Calculated properties

crystal  symmetry  system  functional  calculated E_g^dir (G0W0, no excitonic effects) [eV]
NaInCl4 (sodium tetrachloroindate)  C2/m, no. 12  gap: G0W0  G0W0 from r2SCAN  6.07